amorphous W5TiB4
functional: DFT-r2SCAN
remark: a learned potential made the glass
electrical resistivity at 300 K from the Kubo-Greenwood formula: 180 uOhm cm

amorphous copper-palladium-zirconium-boron (59 at.% Cu, 13 at.% Pd, 7 at.% Zr and 21 at.% B)
functional: DFT-r2SCAN
remark: a learned potential made the glass
electrical resistivity at 300 K from the Kubo-Greenwood formula: 151 uOhm cm